{"formula": "Li3Pd2", "sg": "R-3m", "xc": "linear response in r²SCAN", "r2SCAN electron-phonon coupling strength": 0.14}
{"formula": "Ta3GaB4", "sg": "P-6m2", "xc": "linear response in r²SCAN", "r2SCAN electron-phonon coupling strength": 0.44}
{"formula": "SrRh6SiSb3", "sg": "P-6m2", "xc": "linear response in r²SCAN", "r2SCAN electron-phonon coupling strength": 0.22}
{"formula": "HfNbSi", "sg": "Pnma", "xc": "linear response in r²SCAN", "r2SCAN electron-phonon coupling strength": 0.32}
{"formula": "Sr4NiPdCu2", "sg": "Pm", "xc": "linear response in r²SCAN", "r2SCAN electron-phonon coupling strength": 0.16}
{"formula": "CaYHg2", "sg": "Fm-3m", "xc": "linear response in r²SCAN", "r2SCAN electron-phonon coupling strength": 0.42}
{"formula": "Zr4Ni4Pb3Bi", "sg": "P-43m", "xc": "linear response in r²SCAN", "r2SCAN electron-phonon coupling strength": 0.14}
{"formula": "LiSr2RhH6", "sg": "Fm-3m", "xc": "linear response in r²SCAN", "r2SCAN electron-phonon coupling strength": 0.46}
{"formula": "AuGa2", "sg": "Fm-3m", "xc": "linear response in r²SCAN", "r2SCAN electron-phonon coupling strength": 0.57, "observed": "electron–phonon coupling constant = 0.442 (fluorite, single crystal, by McMillan's formula, from measured Tc, assuming mu* = 0.1)"}
{"formula": "BaCd2Ge2", "sg": "I4/mmm", "xc": "linear response in r²SCAN", "r2SCAN electron-phonon coupling strength": 0.40}